Simulation summary

- Sn<sub>2</sub>PbBaO<sub>6</sub> in R32: HSE06 volume of the unit cell (hexagonal axes, Z = 3) 412.5 Å³
- Au<sub>4</sub>Sc in I4/m: PET-OMAD-S (machine-learned potential) volume of the unit cell (Z = 2) 171.7 Å³, volume per atom 17.17 Å³
- BiIrSr<sub>2</sub>O<sub>6</sub> in P-1: HSE06 (remark: not the ground state; doubtful) volume of the unit cell (10 atoms) 143.2 Å³
- HgCd<sub>3</sub>Mg<sub>2</sub>Te<sub>6</sub> in C2: PBE+D3 volume of the unit cell 816.1 Å³, number of atoms in the cell 24, volume per atom 34.00 Å³
- Mn<sub>3</sub>KAsS<sub>2</sub> in Immm: r2SCAN volume of the unit cell 685.2 Å³, number of atoms in the cell 28, volume per atom 24.47 Å³
- ThCs<sub>2</sub>IBr<sub>5</sub> in Cm: PET-OMat-S (machine-learned potential) volume of the unit cell 796.5 Å³, number of atoms in the cell 18
- Sn<sub>4</sub>SbAs<sub>2</sub> in P1: PET-OMat-S (machine-learned potential) (remark: doubtful: it relaxed to a cell whose proportions differ from the given one's by over 8%) volume of the unit cell 444.8 Å³, number of atoms in the cell 14
- Mg<sub>2</sub>AsCl in R3m: PET-OMAD-S+D3(BJ) (machine-learned potential) (remark: doubtful: it relaxed to a cell whose proportions differ from the given one's by over 8%) volume of the unit cell (hexagonal axes, 12 atoms) 289.9 Å³
- TiRb<sub>2</sub>N<sub>2</sub> in Ibam: r2SCAN+rVV10 volume of the unit cell (20 atoms) 405.0 Å³, volume per atom 20.25 Å³
- PdCuLi<sub>2</sub>F<sub>6</sub> in P1: r2SCAN volume of the unit cell 110.8 Å³, number of formula units Z 1
- Mn<sub>6</sub>O<sub>11</sub>F in C2: r2SCAN+U volume of the unit cell (Z = 2) 343.1 Å³
- Si2C in Fd-3m: non-SCC DFTB (tight binding) volume of the unit cell (Z = 16) 766.8 Å³
- GaO<sub>4</sub>N in Pca2<sub>1</sub>: r2SCAN+rVV10 volume of the unit cell 276.5 Å³, number of atoms in the cell 24
- AgAuSm<sub>2</sub>Sb<sub>4</sub> in P-4m2: PBEsol (remark: not the ground state) volume of the unit cell (8 atoms) 193.4 Å³
- Co<sub>11</sub>Mn<sub>3</sub>Si<sub>2</sub> in Pm-3m: r2SCAN volume of the unit cell (Z = 1) 180.3 Å³
- Co<sub>3</sub>Ge<sub>2</sub>Si in P-62m: r2SCAN volume of the unit cell 78.90 Å³, number of formula units Z 1